{"compound": "SrAl2Ge2O8", "space_group": "P-3, trigonal", "method": "HSE06", "net moment [μB per formula unit]": 0.00}
{"compound": "Li7NiN2", "space_group": "R-3m, rhombohedral", "method": "r2SCAN", "net moment [μB per formula unit]": 1.04}
{"compound": "UTa5Si3", "space_group": "Fmmm, orthorhombic", "method": "PBE", "net moment [μB per formula unit]": 1.85}
{"compound": "CsNiCl3", "space_group": "P63/mmc, hexagonal", "method": "r2SCAN", "net moment [μB per formula unit]": 0.00}
{"compound": "Li2HfV6N9", "space_group": "P6322, hexagonal", "method": "r2SCAN", "remark": "the magnetic order is undecided", "net moment [μB per formula unit]": 0.21}
{"compound": "ZrSe2", "space_group": "Fd-3m, cubic", "method": "optB86b-vdW", "net moment [μB per formula unit]": 0.00}
{"compound": "MnFeO2", "space_group": "I41/amd, tetragonal", "method": "PBEsol", "remark": "another spin order may be lower", "net moment [μB per formula unit]": 8.46}
{"compound": "BaSrV2O6", "space_group": "P-6m2, hexagonal", "method": "optB88-vdW", "remark": "another spin order may be lower", "net moment [μB per formula unit]": 0.55}
{"compound": "AgCo2O4", "space_group": "P2/c, monoclinic", "method": "HSE06", "net moment [μB per formula unit]": 0.00}
{"compound": "Na4RhH5", "space_group": "I4, tetragonal", "method": "r2SCAN", "net moment [μB per formula unit]": 0.00}
{"compound": "Ca3MgNi", "space_group": "C2/m, monoclinic", "method": "r2SCAN", "net moment [μB per formula unit]": 0.00}
{"compound": "CoPt3", "space_group": "Pm-3m", "method": "MVS", "net moment [μB per formula unit]": 3.76}